Simulation summary

| formula | space group | functional | result |
|---|---|---|---|
| BaPd3Ag2 | P6/mmm | r2SCAN meta-GGA | interband part of Im ε(ω) at a photon energy of 0.5 eV 14; interband part of Im ε(ω) at a photon energy of 0.75 eV 7.3; interband part of Im ε(ω) at a photon energy of 1 eV 13; interband part of Im ε(ω) at a photon energy of 1.25 eV 21; interband part of Im ε(ω) at a photon energy of 1.5 eV 25; interband part of Im ε(ω) at a photon energy of 2 eV 22 |
| La6Mg2N | Fm-3m | r2SCAN meta-GGA | interband part of Im ε(ω) at a photon energy of 0.5 eV 72; interband part of Im ε(ω) at a photon energy of 0.75 eV 48; interband part of Im ε(ω) at a photon energy of 1 eV 33; interband part of Im ε(ω) at a photon energy of 1.25 eV 24; interband part of Im ε(ω) at a photon energy of 1.5 eV 24; interband part of Im ε(ω) at a photon energy of 2 eV 14 |
| Ba2CaYSe4 | P2/m | r2SCAN+rVV10 | interband part of Im ε(ω) at a photon energy of 0.5 eV 0.18; interband part of Im ε(ω) at a photon energy of 0.75 eV 1.8; interband part of Im ε(ω) at a photon energy of 1 eV 0.62; interband part of Im ε(ω) at a photon energy of 1.25 eV 0.34; interband part of Im ε(ω) at a photon energy of 1.5 eV 0.25; interband part of Im ε(ω) at a photon energy of 2 eV 0.23 |
| Ni5Al3 | Pbam | r2SCAN meta-GGA | interband part of Im ε(ω) at a photon energy of 3 eV 7.5; interband part of Im ε(ω) at a photon energy of 5 eV 11 |